First-principles data

| formula | symmetry | method | result |
|---|---|---|---|
| Cs3CdMn2Cl9 | P-3m1, trigonal | r²SCAN+U+rVV10 | hole eff. mass (ab plane) 3.1 m0; m_h* along c 8.6 m0 |
| Ba2SrTeO6 | R-3, rhombohedral | r²SCAN | hole eff. mass (ab plane) 4.3 m0; m_h* along c 4.0 m0 |
| Na3LiZnFeO6 | C2, monoclinic | r²SCAN+U | hole effective mass at 2 degrees from the crystallographic a direction 9.0 m0; effective mass of holes in the b direction 19 m0 |
| NaNd4N2I7 | Pna21, orthorhombic | r²SCAN+rVV10 | m_h* along c 0.42 m0; effective mass of holes in the b direction 1.6 m0; m_h* along a 3.5 m0 |
| CaCo2Cl6 | C2/m, monoclinic | r²SCAN+U+rVV10 | m_h* along a 4.9 m0; effective mass of holes in the b direction 6.6 m0; hole effective mass perpendicular to the ab plane 13 m0 |
| C30H22N6 | P-1, triclinic | r²SCAN+rVV10 | m_h at 3° to [001] 11 m0; hole effective mass at 14° from [1−10] 32 m0 |
| Sr6V9O2S22 | P-1, triclinic | r²SCAN | m_h* along a 4.8 m0 |